| Compound | Symmetry | Method | Average frequency of the IR-active modes [cm⁻¹] |
|---|---|---|---|
| NaRuO3 | Pnma | derived from displacements and Berry phases for the dielectric response (r2SCAN) | 151 |